amorphous Zr75Ta25
functional: DFT (r2SCAN)
remark: a learned potential made the glass
density (d): 8.540 g/cm^3
average number of nearest neighbors per atom: 12.36
mean nearest-neighbour bond distance: 3.156 angstrom
formation energy E_f: 0.170 eV per atom

trigonal KPuVCl₆ in P3̄1c, no. 163
functional: r2SCAN+U
NN V–Cl separation: 2.51 angstrom
NN Pu–Cl separation: 2.74 angstrom
NN K–Cl separation: 3.14 angstrom

orthorhombic Sc₂ZrFe in Cmcm, no. 63
functional: DFT (r2SCAN)
mean atomic volume: 20.5 Å3/atom

trigonal RhAgNiAl₅ in P3m1, no. 156
functional: hybrid DFT (HSE06)
density of states within about 0.2 eV of the Fermi energy: 0.183 states/eV per atom

trigonal ZnRe₂O₈ in P3̄m1, no. 164
functional: r2SCAN+rVV10
electron density-of-states effective mass: 11 m_0
effective density of states at the conduction band edge at room temperature: 8.8e+20 cm⁻³
energy difference between the first and second conduction bands: 0.00 eV
hole effective mass: 3.2 m_0
density of states effective mass of holes: 7.5 m_0
VB effective density of states at room temperature: 5.1e+20 cm⁻³

AlGaN₂(101̄0)/Re interface
functional: DFT (r2SCAN)
interfacial energy γ: 2.68 J/m^2

cubic InCoSb in F4̄3m, no. 216
functional: OFR2
computed bandgap: 0.00 eV

rhombohedral Eu₂SeI₂ in R3̄m, no. 166
functional: r2SCAN+rVV10
NN Eu–Se separation: 3.08 angstrom
NN Eu–I separation: 3.20 angstrom

clinopyroxene CaZnGe₂O₆
functional: DFT (r2SCAN)
average partial charge on calcium by Bader partitioning: 1.64 e
average partial charge on zinc by Bader partitioning: 1.42 e
average partial charge on germanium by Bader partitioning: 2.45 e
average partial charge on oxygen by Bader partitioning: -1.32 e

AgPS in Pnma, P vacancy
functional: DD-RSH-CAM
(+1/0) CTL above the VBM: 0.55 eV
(+1/0) CTL below the CBM: 0.44 eV
(0/−1) CTL above the VBM: 0.74 eV
(0/−1) CTL below the CBM: 0.26 eV

Fe2Pd in Immm, (010) surface
functional: DFT (r2SCAN)
surface energy σ: 2.02 J/m^2

monoclinic Cu₂SiS₃, electrons
functional: HSE06+SOC
thermopower at 600 K for a doping level of 1e+18 cm⁻³: -657 μV K⁻¹
thermopower at 600 K for a doping level of 1e+19 cm⁻³: -459 μV K⁻¹
thermopower at 600 K for a doping level of 1e+20 cm⁻³: -266 μV K⁻¹
thermopower at 600 K for a doping level of 1e+21 cm⁻³: -93 μV K⁻¹

rhombohedral MgAg₅ in R32, no. 155
functional: DFT (r2SCAN)
bandwidth of hyperbolic dispersion: 0.00 eV
avg. Im ε_inter for λ from 800 to 2500 nm: 17

rhombohedral BiRu₃O₉ in R3̄, no. 148
functional: r2SCAN+rVV10
interlayer slip barrier per unit area: 2.20 meV/Å^2

tetragonal CaLa₃Mg₂ in P4/mmm, no. 123
functional: DFT (r2SCAN)
EFG V_zz (Ca): 0.55 ×10²¹ V/m²
EFG asymmetry (Ca): 0.00
size of the Ca NMR quadrupolar coupling C_Q: 0.546 MHz
highest-frequency Ca NQR line: 0.117 MHz
EFG V_zz (Mg): 0.09 ×10²¹ V/m²
EFG asymmetry (Mg): 0.00

RbSrVBr6 in P-31c
functional: r2SCAN+U+rVV10 shifted to the HSE06 gap
ordinary refractive index at 589 nm: 1.81
refractive index at 589 nm for light polarized along c: 1.79

Ba2CuZn3Ge4 in P-4m2
functional: DFT (r2SCAN)
mean atomic volume: 21.2 Å3/atom

monoclinic Ba₃Sn₂MoO₉ in C2/m, no. 12
functional: r2SCAN+U
bandgap pressure coefficient α_P: -1.1 meV/GPa
computed hydrostatic deformation potential of the gap (dE_g/dlnV): 0.17 eV
computed dE_g^dir/d ln V: 0.33 eV
logarithmic derivative of the magnetic moment with respect to volume: 0.19
bulk modulus (K): 163 GPa

interface of Al₀.₈₇₅Ga₀.₁₂₅As with AlAs (substrate: GaAs(110))
functional: HSE06+SOC
conduction-band edge of AlAs above that of Al₀.₈₇₅Ga₀.₁₂₅As: -0.069 eV
valence-band edge of Al₀.₈₇₅Ga₀.₁₂₅As above that of AlAs: 0.077 eV
computed E_g(Al₀.₈₇₅Ga₀.₁₂₅As): 1.961 eV
computed E_g(AlAs): 1.969 eV

cubic CdMn₇In₁₆O₃₂ in P4̄3m, no. 215, temperature: 300, grain: 50, mass of: Cd, mass: 200.6
functional: Boltzmann equation in r2SCAN+U, with Cd's mass set to 200.6
mean phonon Γ/ω at room temperature (r2SCAN+U BTE, atomic mass of one species altered): 1.43 %
four-phonon scattering fraction for heat-carrying phonons at room temperature (BTE, r2SCAN+U, one element's mass changed): 3.8 %
κ-weighted median phonon MFP at room temperature with mass substitution on one element (Boltzmann transport, r2SCAN with Hubbard U): 246.7 nm

monoclinic Hf₂ZrTaS₈ in C2/m, no. 12
functional: MACE-MPA-0 (machine-learned potential)
remark: doubtful: it includes the strain energy of another functional's geometry
formation energy: -1.41 eV per atom

BaNbVO6 in P3, (10-10) surface, ending in half a plane of BaO2 over V, from the bulk band edges
functional: DFT (r2SCAN)
surface IP: 6.59 eV

tetragonal Nb₄VW₅ in P4/mmm, no. 123
functional: DFT (r2SCAN)
ω_p: 7.53 eV
√⟨v_F²⟩: 7.42 ×10⁵ m/s
ρ_0λ product: 7.14 ×10⁻¹⁶ Ω m²
minimum plasma frequency: 6.76 eV
largest principal plasma frequency: 7.88 eV
best-axis ρλ: 6.47 ×10⁻¹⁶ Ω m²

cubic Ru₂AlSi in Fm3̄m, no. 225
functional: DFT (r2SCAN)
partial DOS of Ru 4d states at E_F per eV and Ru atom: 0.66
partial DOS of Al 3p states at E_F per eV and Al atom: 0.11
partial DOS of Si 3p states at E_F per eV and Si atom: 0.094

hexagonal TaS₂(0001)/hexagonal V₂AlC(0001) stack
functional: r2SCAN+rVV10
work of separation W_sep: 3.16 J/m^2
minimum interfacial distance: 2.25 angstrom
ΔΦ (TaS₂ relative to V₂AlC): 1.22 eV

hexagonal CsAlF₄ in P6̄2m, no. 189, at 300 K
functional: DFT (r2SCAN)
Λ_median of heat-carrying phonons: 3.1 nm
median v_g of heat-carrying phonons: 2.2 km/s
median relaxation time τ of the heat carriers: 1.1 ps

monoclinic Ca₂GaTaO₆ in P2₁/c, no. 14, electrons
functional: r2SCAN+SOC
thermopower at room temperature for a doping level of 1e+18 cm⁻³: -615 μV K⁻¹
thermopower at room temperature for a doping level of 1e+19 cm⁻³: -418 μV K⁻¹
thermopower at room temperature for a doping level of 1e+20 cm⁻³: -233 μV K⁻¹
thermopower at room temperature for a doping level of 1e+21 cm⁻³: -110 μV K⁻¹

monoclinic SnGe₅Si in C2, no. 5
functional: DFT (r2SCAN)
mean atomic volume: 23.9 Å3/atom

Ni3Sn in P63/mmc, +1.6% biaxial strain in the (0001) plane, other dimensions held
functional: PET-OMAD-S (machine-learned potential)
lowest ω_opt(Γ) (< 0 if imaginary): 94.36 cm⁻¹

orthorhombic K₂CdTe₂ in Ibam, no. 72
functional: r2SCAN+SOC
valence-band spin-splitting energy: 0.00 meV
VB spin-splitting coefficient α: 0.00 eV Å
CB spin splitting: 0.00 meV
k-linear conduction-band spin-splitting coefficient: 0.00 eV Å

HfO2 in Pca21, Mg on Hf's site next to Ta on Hf's site
functional: hybrid DFT (HSE06)
remark: some electrons of Mg_Hf–Ta_Hf(-7) may be the host's own; Mg_Hf–Ta_Hf(-7) may not be converged; some electrons of Ta_Hf(-5) may be the host's own; Ta_Hf(-5) may not be converged
binding energy (Mg_Hf⁻² + Ta_Hf⁻⁵ → (Mg_Hf–Ta_Hf)⁻⁷, positive = bound): -1.38 eV

Ce5Gd2O13 in R3m
functional: DFT (r2SCAN)
energy above the convex hull: 38 meV atom⁻¹
atomisation energy per atom: 6.92 eV per atom
theoretical density: 7.21 g/cm^3